DFT results

Task: estimate the DFT-r2SCAN result for ZnAl4As4Se (space group R3m, #160).
Answer: unit cell volume (hexagonal axes) 685.5 Å³ and number of formula units Z 3